At the r2SCAN level, BeCdSn<sub>2</sub>As<sub>4</sub> (I-4) shows a total spin moment per formula unit of 0.00 μB.

According to r2SCAN+rVV10, delafossite-type CuNbN<sub>2</sub> has a magnetic moment per formula unit of 0.00 μB.

According to r2SCAN, HfTe<sub>4</sub> (P2<sub>1</sub>/m) has a net magnetic moment of 0.00 μB/formula unit.

At the r2SCAN level, Yb<sub>3</sub>Tl<sub>2</sub>H<sub>2</sub> (I4/mmm) shows a magnetic moment of 0.00 μB per formula unit.

At the r2SCAN level, KNpF<sub>6</sub> (P-31c) shows a net magnetic moment of 2.0 μB per formula unit.

According to PBEsol, Zr4Mo3Re3Tc2 (P-6m2) has a magnetic moment of 0.00 μB per formula unit.

According to r2SCAN, NaCrTeS4 (P2/m) (remark: another spin order may be lower) has a net magnetic moment of 3.00 μB per formula unit.

According to r2SCAN+U+rVV10, Cu<sub>3</sub>VO<sub>6</sub> (Cmc2<sub>1</sub>) has a total magnetic moment of 0.00 μB per formula unit.